DFT results

formula, space group, theory, remark, result
V₂BaK₄S₈, Ibam, r2SCAN+rVV10, -, hole mass (along b) 1.1 m_e; hole mass (along a) 2.4 m_e; hole mass (along c) 8.6 m_e
cerium oxyfluoride (CeOF), R3̄m, HSE06, -, sizes of the largest moments within atomic spheres (Ce) 0.94 μB
Na2InYI6, R3, PET-OMAD-S (machine-learned potential), without LO-TO splitting, highest zone-center phonon 159 cm⁻¹
I-43d Sc4C3(110) on F-43m AlSb(110), -, r2SCAN+rVV10, -, shortest distance across 1.93 Å